First-principles data

Compound & Symmetry & Case & Theory & Remark & Result \\
\hline
Na$_2$O (111) (Fm$\bar{3}$m)/Si (111) (Fd$\bar{3}$m), coincidence cell 2 & - & - & r2SCAN+rVV10 with HSE06 band edges & - & ΔE$_v$ (Na$_2$O relative to Si) -0.530 eV; ΔE$_c$ (Na$_2$O relative to Si) 1.95 eV \\
Sc-V-Sn compound ScVSn & #129 & - & r²SCAN & - & magnetization M 0.00 μ_B/atom \\
Ca-Ag-Sn compound Ca$_3$AgSn & #63 & - & r²SCAN & - & heat of formation -0.47 eV/atom \\
Zr-Cu-In compound Zr$_4$CuIn$_3$ & #123 & on the lattice of Zr4AuIn3 & SevenNet-0 (machine-learned potential) & - & bulk modulus 91 GPa \\
barium sulfite & #11 & - & r²SCAN & - & energy offset between the first and second valence bands 0.00 eV \\
Sr-Rh-Ga compound SrRh$_2$Ga$_9$ & #191 & - & r²SCAN & - & mean net atomic charge of Sr from Bader analysis 1.41 e; mean net atomic charge of Rh from Bader analysis -1.11 e; mean net atomic charge of Ga from Bader analysis 0.09 e \\
sodium zinc arsenide (NaZnAs) & #129 & (001) surface, against: CdTe & r2SCAN+rVV10 & - & surface semilocal IP 2.52 eV; surface EA (semi-local DFT) 1.57 eV \\
digallium pentatelluride & #87 & - & r²SCAN & - & atomic volume 32.8 Å³ per atom \\
ordered Hf$_{1.5}$Zr$_{0.5}$Ru & #123 & - & r²SCAN & - & G-modulus 82.1 GPa; elastic modulus (E) 208 GPa; transverse contraction ratio 0.27; density 12.3 g/cm³; bulk modulus B 148 GPa; A$_U$ 0.21 \\
lithium gadolinium hafnium oxide (LiGdHfO$_4$) & #129 & - & r²SCAN & - & density 7.22 g/cm³; E$_{hull}$ (compound itself excluded from the hull) 55 meV atom⁻¹; cohesive energy of the solid 6.73 eV/atom \\
potassium lithium phosphide (KLi$_2$P) & #160 & - & LDA & - & heat of formation -0.59 eV/atom \\
MnN2S2 & P-3m1 & - & rSCAN & doubtful: it includes the strain energy of another functional's geometry & heat of formation -0.46 eV/atom \\
C$_6$H$_4$BaN$_2$O$_5$ & #2 & - & r2SCAN+rVV10 & - & mean net atomic charge of Ba from Bader analysis 1.70 e; mean net atomic charge of C from Bader analysis 0.46 e; mean net atomic charge of O from Bader analysis -0.87 e; mean net atomic charge of N from Bader analysis -0.22 e; mean net atomic charge of H from Bader analysis 0.09 e \\
ScTi4Pt5 & P4/mmm & - & r²SCAN & - & ħω_p 4.85 eV; root-mean-square Fermi velocity 4.83 ×10⁵ m/s; interconnect figure of merit ρλ 10.6 ×10⁻¹⁶ Ω m²; plasma frequency along the direction where it is lowest 4.69 eV; maximum plasma frequency 5.15 eV; ρλ along the most favorable axis 10.3 ×10⁻¹⁶ Ω m² \\
chromium vanadium oxide (CrV$_2$O$_6$) & #12 & - & HSE & - & magnitude of the largest Cr magnetic moment within atomic spheres 2.55 μB; magnitude of the largest V magnetic moment within atomic spheres 0.44 μB \\
barium aluminum telluride (BaAl$_4$Te$_7$) & #31 & - & r2SCAN+rVV10 & - & E_above_hull 33 meV atom⁻¹; cohesive energy of the solid 3.70 eV/atom; density 4.73 g/cm³; ΔH$_f$ (incl. SOC) -0.796 eV/atom \\
bismuth tin telluride (BiSn$_3$Te$_6$) & #11 & - & r2SCAN+rVV10 & - & N(E$_F$) with SOC 0.26 per eV per atom \\
cesium potassium gold antimonide (Cs$_3$K$_2$AuSb$_2$) & #166 & - & r2SCAN+rVV10 & - & m$_e$* in the ab plane 0.66 m_e; electron m* (∥ c) 0.46 m_e \\
Mn-Pt-Co compound MnPt$_2$Co$_3$ & #12 & -0.75% uniaxial strain along [010] & r²SCAN & - & electronic density of states near the Fermi level (within about 0.2 eV) 0.704 states/eV per atom; spin polarization P close to the Fermi level -54.61 %; largest on-site spin moment 3.799 μB \\
Nb$_2$MoTe$_2$Se$_4$ & #160 & - & r2SCAN+rVV10 & - & bulk modulus 43 GPa \\
LiSiB$_6$ & #64 & - & r²SCAN & - & bulk modulus 169 GPa \\
Rh2O3(II)-type Fe2O3 & Pbcn & - & r2SCAN+U shifted to the HSE06 gap & - & photon energy at which the direct absorption coefficient reaches 1 μm⁻¹ 3.19 eV; computed energy difference ΔE (absorption onset minus band gap) 0.11 eV; photon energy at which the direct absorption coefficient reaches 10 μm⁻¹ 3.44 eV; α at 589 nm (direct transitions only) 0.00 per μm; photovoltaic efficiency limit of a 0.5 μm film from direct optical transitions 2.8 % \\
ZrNiAl5 & P4/mmm & - & r²SCAN & - & colour parameter L* 76; CIELAB a* (+ red, − green) -1; b* value 2; C* value in CIELAB color space 2 \\
ordered HgTe$_{0.25}$Se$_{0.5}$S$_{0.25}$ & #121 & (110) surface, outermost layer a half-occupied layer of Se, subsurface Hg & r2SCAN+rVV10 & - & surface energy 0.41 J m⁻² \\